First-principles data

* (100)-oriented Gd3Ni6Si2 surface [No. 229]: DFT (r2SCAN) surface energy 1.61 J/m2
* Ca6In5Sn [Cmmm]: DFT (r2SCAN) E_form -0.60 eV atom⁻¹
* ScPtGa [No. 194]: DFT (PBEsol) (remark: without LO-TO splitting) highest phonon wavenumber at q = 0 (without LO–TO splitting) 288 cm⁻¹
* Ca2Bi2Se5 [P-3m1]: hybrid DFT (HSE06) computed VBM–CBM gap 1.44 eV
* Na4Li8Sn3Sb [No. 186]: DFT (r2SCAN) net spin moment 0.00 μB per atom
* non-crystalline Hf0.64Si0.36O2: r²SCAN+rVV10 (remark: a learned potential made the glass; this method failed its lab check; its conductivities tend to be low) AF thermal conductivity at 300 K 0.674 W m⁻¹ K⁻¹, 300 K thermal diffusivity 0.298 mm²/s
* Cs2KCo3Se6 [No. 12]: MACE-MPA-0 (machine-learned potential) minimum optical phonon frequency ω_min at the Γ point (imaginary modes negative) 45.28 cm⁻¹
* Mn4Ni15Pd [No. 123]: r²SCAN with spin–orbit coupling spin magnetization 1.28 T
* Ba2CdS2F2 [No. 137]: G0W0 with spin-orbit coupling computed VBM–CBM gap 4.04 eV
* CuZn2Ga [No. 123]: DFT (r2SCAN) ⟨q_Bader⟩(Cu) -0.14 e, ⟨q_Bader⟩(Zn) 0.08 e, ⟨q_Bader⟩(Ga) -0.02 e
* sodium hexachlororhodate(III) (Na3RhCl6) [No. 163], n-type carriers: r²SCAN with spin–orbit coupling (remark: The electrons are so heavy that they may hop rather than move in bands, which the calculation assumes) S (600 K, doping 1e+18 cm⁻³) -765 μV/K, S (600 K, doping 1e+19 cm⁻³) -567 μV/K, S (600 K, doping 1e+20 cm⁻³) -368 μV/K, S (600 K, doping 1e+21 cm⁻³) -170 μV/K
* HfZr3Sb2 [No. 115]: DFT (r2SCAN) Vzz(Hf) 4.23 ×10²¹ V/m², Hf-site field-gradient asymmetry parameter 0.00, magnitude of e²qQ/h at the Hf site 345 MHz, highest NQR transition frequency for Hf 73.8 MHz, Vzz(Sb) -2.11 ×10²¹ V/m², Sb-site field-gradient asymmetry parameter 0.76
* MnCoIrSi [No. 216]: DFT (r2SCAN) (remark: metallic, and in good metals electrons carry most of the heat) bulk-to-shear modulus ratio 2.52, longitudinal sound velocity vL 5.73 km s⁻¹, shear sound velocity 2.92 km s⁻¹, mean sound velocity vm 3.27 km s⁻¹, Debye temperature 421 K, minimum phonon thermal conductivity 1.2 W m⁻¹ K⁻¹
* Zr3Ti [No. 59]: DFT (r2SCAN) imaginary part of the dielectric constant due to interband transitions at 0.5 eV 56, imaginary part of the dielectric constant due to interband transitions at 0.75 eV 63, imaginary part of the dielectric constant due to interband transitions at 1 eV 51, imaginary part of the dielectric constant due to interband transitions at 1.25 eV 43, imaginary part of the dielectric constant due to interband transitions at 1.5 eV 33, imaginary part of the dielectric constant due to interband transitions at 2 eV 31
* largely disordered WY–a-HfO2 interface, with 7 O/nm² at the interface: DFT (r2SCAN) (remark: a learned potential made the glass; this method failed its lab check) EWF 3.272 eV
* Na6BaHg2 [No. 123]: DFT (r2SCAN) reflectivity (450 nm) 80 %, reflectivity (550 nm) 84 %, reflectivity (633 nm) 88 %, reflectivity (650 nm) 88 %
* Th6Mn23-type Zr6Fe23: DFT (r2SCAN) (remark: metallic, and in good metals electrons carry most of the heat) bulk-to-shear modulus ratio 2.25, longitudinal sound velocity vL 5.58 km s⁻¹, shear sound velocity 2.95 km s⁻¹, mean sound velocity vm 3.29 km s⁻¹, Debye temperature 407 K, minimum phonon thermal conductivity 1.1 W m⁻¹ K⁻¹
* TiMo4In [No. 216], on the lattice of TiFe4In: r²SCAN+rVV10 mean density of states in a window of roughly ±0.2 eV centred on EF 0.666 states/eV per atom
* (0001)-oriented Na2Pt3Sb surface [No. 166]: DFT (r2SCAN) r²SCAN adsorption energy of H -0.397 eV, energy of adsorption of CO (r²SCAN meta-GGA) -1.74 eV, difference in adsorption energy (H minus CO) at the r2SCAN level 1.35 eV
* Ba2CuO3 [No. 71]: r²SCAN+U E_form -2.25 eV atom⁻¹
* V4MoMn5 [P4/mmm]: DFT (r2SCAN) (remark: metallic, and in good metals electrons carry most of the heat) bulk-to-shear modulus ratio 1.34, longitudinal sound velocity vL 5.21 km s⁻¹, shear sound velocity 3.19 km s⁻¹, mean sound velocity vm 3.52 km s⁻¹, Debye temperature 442 K, minimum phonon thermal conductivity 1.1 W m⁻¹ K⁻¹
* (100)-oriented Na5Al3F14 surface [No. 128], terminated by 2 Na, with a half-occupied layer of F and 2 F beneath, from the bulk band edges: DFT (r2SCAN) CBM depth below vacuum -0.46 eV
* K2Pb2Te2Se [No. 12]: r²SCAN+rVV10 nearest-neighbour Pb–Se distance 2.91 Å, nearest-neighbour Pb–Te distance 3.04 Å, nearest-neighbour K–Se distance 3.25 Å
* SrPt3In2 [No. 191]: DFT (r2SCAN) Fermi-level density of states 0.27 per eV per atom